Computed values

Al<sub>4</sub>Te<sub>2</sub>SeS in P3m1, No. 156
functional: PBE+D3
cell volume: 219.1 Å³
number of atoms in the cell: 8

CaBiF6 in C2/m
functional: rev-vdW-DF2
cell volume (Z = 2): 260.1 Å³

V<sub>4</sub>GaAl<sub>4</sub> in I4/mmm, No. 139
functional: r²SCAN
cell volume: 264.2 Å³
number of formula units Z: 2

Mg<sub>2</sub>Ag<sub>3</sub>In in P-3m1, No. 164
functional: r²SCAN
cell volume: 110.9 Å³
number of atoms in the cell: 6

IrIn<sub>2</sub>O<sub>6</sub> in Pnnm, No. 58
functional: r²SCAN
cell volume (Z = 2): 237.0 Å³

Ga<sub>2</sub>Al<sub>2</sub>AsSb<sub>3</sub> in P3m1, No. 156
functional: PBEsol
cell volume (8 atoms): 219.1 Å³

Rh3BSn in P4/mbm
functional: SevenNet-0 (machine-learned potential)
cell volume (10 atoms): 142.2 Å³

HfO in P-62m
functional: SevenNet-0 (machine-learned potential)
cell volume (Z = 3): 74.45 Å³

Ir<sub>4</sub>BiSb<sub>3</sub>Se<sub>4</sub> in R3, No. 146
functional: PET-MAD-S 1.6 (machine-learned potential)
cell volume (hexagonal axes): 741.2 Å³
number of atoms in the cell: 36

CaV2O6 in C2/m
functional: r²SCAN
cell volume (Z = 2): 255.7 Å³

Sn3N4 in P31c
functional: PBEsol
cell volume: 472.9 Å³
number of atoms in the cell: 28

Zr<sub>4</sub>Co<sub>7</sub>Ge<sub>6</sub> in Im-3m, No. 229
functional: MACE-MPA-0 (machine-learned potential)
cell volume (34 atoms): 496.3 Å³

CaAg<sub>2</sub>As<sub>2</sub> in I4/mmm, No. 139
functional: r²SCAN
cell volume (Z = 2): 211.5 Å³
volume per atom: 21.15 Å³

Ge2SiN4 in Imma
functional: PET-OMAD-S (machine-learned potential)
cell volume: 261.8 Å³
number of formula units Z: 4
volume per atom: 9.351 Å³

Zn<sub>2</sub>In<sub>2</sub>Se<sub>5</sub> in Pc, No. 7
functional: r2SCAN+rVV10
cell volume: 915.8 Å³
number of formula units Z: 4
volume per atom: 25.44 Å³

ilmenite-type LN
functional: HSE06
cell volume (hexagonal axes, Z = 6): 334.5 Å³
volume per atom: 11.15 Å³

thallium selenoiodide in P4/mnc, No. 128
functional: r²SCAN
cell volume (Z = 2): 858.9 Å³

Al<sub>2</sub>NCl in P3m1, No. 156
functional: rVV10
cell volume (16 atoms): 299.2 Å³

zirconium mononitride in P6<sub>3</sub>/mmc, No. 194
functional: PBE
cell volume: 48.46 Å³
number of atoms in the cell: 4
volume per atom: 12.12 Å³

Ti<sub>4</sub>RhPd in P4/mmm, No. 123
functional: MACE-MPA-0 (machine-learned potential)
cell volume (Z = 1): 94.43 Å³
volume per atom: 15.74 Å³

Sc<sub>2</sub>InAlN<sub>4</sub> in Pm, No. 6
functional: MACE-MPA-0 (machine-learned potential)
cell volume (8 atoms): 109.1 Å³

C54 TiGe2 in Fddd
functional: r2SCAN+SOC
cell volume (24 atoms): 380.0 Å³
volume per atom: 15.83 Å³

rubidium nickel fluoride in Pm-3m, No. 221
functional: PBEsol
cell volume: 65.72 Å³
number of atoms in the cell: 5

Cu2TeCl6 in R-3
functional: LDA
cell volume (hexagonal axes, 27 atoms): 590.0 Å³

In<sub>3</sub>BNAs<sub>3</sub> in R3m, No. 160
functional: PBEsol
cell volume (hexagonal axes, 24 atoms): 541.8 Å³

FrLiHgS<sub>2</sub> in I-4m2, No. 119
functional: PBEsol
cell volume: 255.0 Å³
number of formula units Z: 2
volume per atom: 25.50 Å³

TiW2 in Fmmm
functional: r²SCAN
cell volume (Z = 4): 190.2 Å³

Na<sub>2</sub>CaSbH in P4/mmm, No. 123
functional: rev-vdW-DF2
cell volume (5 atoms): 107.4 Å³

SrGe<sub>4</sub>Se<sub>2</sub>S<sub>3</sub> in Immm, No. 71
functional: r²SCAN
cell volume (20 atoms): 452.4 Å³
volume per atom: 22.62 Å³

Ti<sub>2</sub>WO<sub>6</sub> in P2<sub>1</sub>/m, No. 11
functional: r2SCAN+U
cell volume: 239.8 Å³
number of formula units Z: 2
volume per atom: 13.32 Å³

C<sub>14</sub>H<sub>11</sub>N<sub>2</sub>O<sub>11</sub>Tb in P-1, No. 2
functional: r2SCAN+rVV10
cell volume: 755.0 Å³
number of atoms in the cell: 78

HfVNi<sub>6</sub> in P-6m2, No. 187
functional: MACE-MPA-0 (machine-learned potential)
cell volume (8 atoms): 96.56 Å³